Computed values

formula  space group  theory  result
Y$_2$Ta$_2$GeSi  P4mm  GGA-PBEsol  unit-cell volume 121.9 Å³; number of formula units Z 1
CaAu$_2$In$_2$  I4/mmm  r²SCAN  unit-cell volume (Z = 2) 236.9 Å³
Li$_2$Th(CN$_2$)$_3$  P3$_1$12  r²SCAN  volume of the conventional unit cell (Z = 3) 463.7 Å³
Gd6Cd22Al  Fm-3m  PBE+U  cell volume 2775 Å³; number of atoms in the cell 116; volume per atom 23.92 Å³
HfZrIBr3Cl2  P1  rev-vdW-DF2  cell volume (8 atoms) 243.2 Å³; volume per atom 30.39 Å³
Rb2NaTcO4  I-4  r²SCAN  volume of the unit cell 292.5 Å³; number of formula units Z 2
YPaO$_4$  I4$_1$/amd  MACE-MPA-0+D3(BJ) (machine-learned potential)  unit cell volume 310.4 Å³; number of formula units Z 4
ordered Zn$_{0.5}$Cd$_{0.5}$O$_2$  P2$_1$/c  GGA-PBEsol  unit cell volume (12 atoms) 130.9 Å³
CdNbIr$_2$  P4/mmm  SevenNet-0 (machine-learned potential)  unit-cell volume 66.46 Å³; number of atoms in the cell 4; volume per atom 16.62 Å³
InSb-I  -  LDA  unit-cell volume 269.6 Å³; number of atoms in the cell 8
Ni$_3$PtSi$_8$  Pm$\bar{3}$m  OFR2  cell volume (12 atoms) 165.5 Å³; volume per atom 13.79 Å³
Ca2PtB  R3m  SevenNet-l3i5 (machine-learned potential)  cell volume V (hexagonal axes) 280.8 Å³; number of atoms in the cell 12
PaU$_2$PuAs$_4$  P2/m  r²SCAN  unit cell volume (8 atoms) 202.2 Å³
YScN2  R-3m  GGA-PBE  unit cell volume (hexagonal axes) 157.9 Å³; number of formula units Z 3
ordered GaAs$_{0.25}$Sb$_{0.75}$  Amm2  GGA-PBE  unit cell volume 454.6 Å³; number of atoms in the cell 16; volume per atom 28.41 Å³
GeSbTe  C2/m  rev-vdW-DF2  unit cell volume 365.9 Å³; number of atoms in the cell 12; volume per atom 30.49 Å³
MgSc$_4$Ag$_2$Zn  R$\bar{3}$m  HSE  unit-cell volume (hexagonal axes) 493.0 Å³; number of atoms in the cell 24
Er$_2$CTe  R$\bar{3}$m  r2SCAN+rVV10  volume of the conventional unit cell (hexagonal axes, 12 atoms) 254.8 Å³
C11b NbSi2  I4/mmm  SevenNet-l3i5 (machine-learned potential)  cell volume V (Z = 2) 87.57 Å³; volume per atom 14.60 Å³
KCaMnCl$_5$  C2/c  r2SCAN+U+rVV10  unit cell volume 925.8 Å³; number of formula units Z 4; volume per atom 28.93 Å³
LiBaInAs$_2$  P2$_1$/c  r2SCAN+rVV10  cell volume V (Z = 4) 533.2 Å³; volume per atom 26.66 Å³
K$_5$Au(CN)$_4$  R3m  r2SCAN+rVV10  cell volume V (hexagonal axes, 42 atoms) 1018 Å³; volume per atom 24.23 Å³
Mg2Sc2Pd3Pt9  I4/mmm  PET-OMAD-S (machine-learned potential)  cell volume 484.6 Å³; number of formula units Z 2
L12 CrPt$_3$  Pm$\bar{3}$m  LDA  unit cell volume 56.54 Å³; number of formula units Z 1; volume per atom 14.13 Å³
Ta$_2$Au$_3$  I4/mmm  GGA-PBEsol  cell volume V (10 atoms) 169.9 Å³
L10 MnGa  P4/mmm  r²SCAN  unit cell volume 28.32 Å³; number of formula units Z 1; volume per atom 14.16 Å³
TiWPt$_2$Si$_4$  P2/m  PET-OMat-S (machine-learned potential)  unit cell volume 120.1 Å³; number of formula units Z 1; volume per atom 15.01 Å³
rhombohedral Al$_4$C$_3$  R$\bar{3}$m  GGA-PBE  volume of the conventional unit cell (hexagonal axes) 244.7 Å³; number of formula units Z 3
TaTi$_3$Mo$_4$  Pmm2  PET-OMAD-S (machine-learned potential)  cell volume (8 atoms) 127.4 Å³
SrIn$_4$  C2/m  r²SCAN  unit cell volume 569.2 Å³; number of atoms in the cell 20; volume per atom 28.46 Å³
ordered In$_{0.5}$Ga$_{0.5}$N  P4/mmm  SevenNet-l3i5 (machine-learned potential)  cell volume (4 atoms) 46.60 Å³
RuNi$_3$Rh$_3$Al  R3m  r²SCAN  conventional cell volume (hexagonal axes) 300.3 Å³; number of atoms in the cell 24